Computed values

* CoRhSb2 [Pmma]: DFT (r2SCAN) largest magnetic moment from the spin density integrated over an atomic sphere 0.96 Bohr magnetons, energy of the lowest competing magnetic order relative to the lowest altermagnetic order -14 meV per magnetic atom
* NaBr3 [Pnma]: r²SCAN+rVV10 energy above hull (E_hull) 57 meV/atom, cohesive energy 2.24 eV atom⁻¹, mass per unit volume 3.48 g/cm^3
* NiPt3Si4 [P21/m], at 300 K: DFT (r2SCAN) median heat-carrier MFP 31 nm, thermal-conductivity-weighted median phonon group velocity 2.2 km/s, median relaxation time of heat-carrying phonons 12 ps
* MnCo2Ru [P4/mmm]: DFT (r2SCAN) unscreened free-electron (Drude) plasma energy 4.03 eV, unscreened plasma energy (minimum over polarisation directions) 3.94 eV, lowest bulk plasmon energy 22.41 eV, solar energy absorption of an opaque layer 35 %, luminous transmittance T_lum for a 10 nm thin film 9 %, width of the energy range where the principal components of Re ε differ in sign 0.00 eV
* Pd3CoPtNi7 [Pmm2]: PBEsol+DMFT largest local d moment surviving at long times in the paramagnet 1.669 Bohr magnetons, maximum instantaneous local moment of a d shell 1.913 Bohr magnetons
* Na2(NH3)2B12H12(10-10) slab [P-3m1], outermost layer H, subsurface H and NaN: r²SCAN+rVV10 displacement of surface hydrogen atoms away from the middle of the slab 0.04 Å
* AgZnGa2 [C2/c]: DFT (r2SCAN) (remark: metallic, and in good metals electrons carry most of the heat) B/G ratio 4.81, longitudinal speed of sound 3.39 km/s, speed of sound (transverse waves) 1.37 km/s, average sound speed v_avg 1.55 km/s, Debye temperature (Θ_D) 180 K, theoretical minimum κ_L 0.52 W/(m·K)
* CaY2SnC [P4/mmm]: DFT (r2SCAN) density of states at the Fermi level with spin-orbit coupling 0.09 per eV per atom
* calcium hafnium oxide [R-3], n-type carriers: r²SCAN + SOC thermoelectric power (TEP) at 900 K with doping of 1e+18 per cubic centimetre -826 μV K⁻¹, thermoelectric power (TEP) at 900 K with doping of 1e+19 per cubic centimetre -628 μV K⁻¹, thermoelectric power (TEP) at 900 K with doping of 1e+20 per cubic centimetre -432 μV K⁻¹, thermoelectric power (TEP) at 900 K with doping of 1e+21 per cubic centimetre -248 μV K⁻¹
* strontium scandate [Ama2]: DFT (r2SCAN) unit-cell edge length a 8.751 Å, unit-cell parameter b 9.475 Å, length of lattice vector c 5.739 Å, mass per unit volume 3.371 g/cm^3, mean NN distance 2.035 Å, minimum first-shell coordination distance d_min of Sr 2.437 Å; vs measured: SrSc2O4 (Pnma): density 4.59 g/cm³
* Na3PO4 [Pmn21]: DFT (r2SCAN) formation energy per atom -2.36 eV atom⁻¹; vs measured: Na3PO4 (tetragonal, P-421c): formation enthalpy -1917 kJ/mol (298 K)
* MgInBr3(001) slab [Pnma], outermost layer Br, subsurface In: r²SCAN+rVV10 displacement of surface bromine atoms away from the middle of the slab 0.01 Å
* Na2CrTi2Te6 [P-1]: r²SCAN+rVV10 formation energy per atom -0.83 eV atom⁻¹
* cubic RbBr(100)/cubic GaP(100) interface: r²SCAN+rVV10 separation work 0.293 J/m2, smallest cross-interface atomic separation 2.60 Å, dipole potential step across the interface -1.32 eV
* CsO2I [C2/c]: DFT-PBEsol (remark: without LO-TO splitting) highest Γ-point phonon frequency 668 cm^-1
* Cu4TiTe4 [R3m]: DFT (r2SCAN) G-modulus 24 GPa, elastic modulus (E) 61 GPa